| Compound | Symmetry | Case | Theory | Remark | Result |
|---|---|---|---|---|---|
| wurtzite InSb | P63mc | neutral In vacancy, In-rich | r²SCAN+rVV10 | - | ΔE$_{f}$ without atomic relaxation 3.07 eV |
| BaZn$_{2}$Sn$_{2}$ | No. 129 | neutral tin vacancy defect, Sn-rich growth, Wyckoff site 2b at x = 0.75, y = 0.25, z = 0.5 | r2SCAN | - | ΔE$_{f}$ without atomic relaxation 1.05 eV |
| Nb$_{3}$Al$_{2}$C | No. 213 | neutral carbon vacancy defect, C-rich | r2SCAN | - | ΔE$_{f}$ without atomic relaxation 2.07 eV; change in net magnetic moment 0.0 Bohr magnetons |
| beta-MoB | Cmcm | neutral B vacancy, B-rich | r2SCAN | - | ΔE$_{f}$ without atomic relaxation 1.19 eV; change in net magnetic moment 0.0 Bohr magnetons |
| MAX-phase Mo$_{2}$GaC | - | neutral carbon vacancy defect, C-rich | r2SCAN | - | ΔE$_{f}$ without atomic relaxation 0.41 eV; change in net magnetic moment 0.0 Bohr magnetons |
| YRuSi | No. 62 | neutral silicon vacancy defect, Si-rich | r2SCAN | - | ΔE$_{f}$ without atomic relaxation 4.12 eV; change in net magnetic moment 0.0 Bohr magnetons |
| Ba$_{2}$Nb$_{15}$O$_{32}$ | No. 148 | neutral barium vacancy defect, Ba-rich | r2SCAN | - | ΔE$_{f}$ without atomic relaxation 5.74 eV |
| ordered Ga$_{0.25}$Al$_{1.75}$O$_{3}$ | No. 148 | neutral aluminum vacancy defect, 6c site (0, 0, 0.35), under Al-rich conditions | r2SCAN | - | ΔE$_{f}$ without atomic relaxation 14.30 eV; change in net magnetic moment 3 Bohr magnetons |
| Ga$_{8}$As$_{7}$N | No. 216 | neutral gallium vacancy defect, Wyckoff 16e, x = 0.61, y = 0.61, z = 0.61, gallium-rich growth conditions | r2SCAN | - | ΔE$_{f}$ without atomic relaxation 3.74 eV |
| Nb$_{4}$Cr$_{2}$Si$_{5}$ | No. 72 | neutral niobium vacancy defect, Wyckoff position 8j (0.24, 0.44, 0), Nb-rich limit | r2SCAN | - | ΔE$_{f}$ without atomic relaxation 2.86 eV; change in net magnetic moment 0.0 Bohr magnetons |
| ordered Hf$_{0.75}$Ti$_{0.25}$N | No. 221 | neutral hafnium vacancy defect, Hf-rich | r2SCAN | - | ΔE$_{f}$ without atomic relaxation 3.09 eV |
| TiTa$_{3}$C$_{4}$ | No. 221 | neutral titanium vacancy defect, Ti-rich | r2SCAN | - | ΔE$_{f}$ without atomic relaxation 5.71 eV; change in net magnetic moment 0.0 Bohr magnetons |
| Mo$_{3}$S$_{4}$ | No. 2 | neutral sulfur vacancy defect, 2i, frac. coords. 0.06 0.77 0.98, μ_S at the S-rich limit | r2SCAN | - | ΔE$_{f}$ without atomic relaxation 3.50 eV; change in net magnetic moment 0.1 Bohr magnetons |
| Pb4Zr3TiO12 | I4mm | neutral Ti vacancy, Ti-rich | r2SCAN | Another defect let the crystal relax to a form that is 3 meV per atom lower, so the crystal is unstable at 0 K | ΔE$_{f}$ without atomic relaxation 17.59 eV; change in net magnetic moment 2 Bohr magnetons |
| YNiGa$_{4}$ | No. 63 | neutral yttrium vacancy defect, Y-rich | r2SCAN | - | ΔE$_{f}$ without atomic relaxation 3.49 eV; change in net magnetic moment 0.0 Bohr magnetons |